crystal  symmetry  functional  cohesion energy calculated with SO coupling [eV per atom]
IrP3O9  P-1  r2SCAN meta-GGA  5.19
FeTa2S6  Cm  r2SCAN+rVV10  5.28
ScWN3  P21/m  r2SCAN meta-GGA  6.31
K2Hf2O5  Pnna  r2SCAN meta-GGA  6.22